DFT results

formula	space group	functional	result
Sr2Pd3In6	P-62m, No. 189	DFT-r2SCAN	formation energy relative to the convex hull 61 meV per atom; E_coh per atom 3.34 eV/atom; N(EF) 0.41 per eV per atom; band-structure Sommerfeld coefficient γ_band 10.6 mJ/(mol K²); ρ 7.17 g/cc
BaMoF6	P-1, No. 2	r2SCAN+U	vibrational entropy at 50 K 23.2 J/(mol K); vibrational entropy at 100 K 72.8 J/(mol K); vibrational entropy at 200 K 158.4 J/(mol K); vibrational entropy at 298 K 221.6 J/(mol K); vibrational entropy at 600 K 348.8 J/(mol K); vibrational entropy at 1000 K 448.0 J/(mol K)
Sc3Rh2Pt	P4/mmm	PBEsol+DMFT	Sommerfeld constant 8.478 mJ/(mol K²)
Nb4InC3	P63/mmc, No. 194	DFT-r2SCAN	formation energy relative to the convex hull 0.0 meV per atom; E_coh per atom 7.00 eV/atom; N(EF) 0.28 per eV per atom; band-structure Sommerfeld coefficient γ_band 5.20 mJ/(mol K²); ρ 8.02 g/cc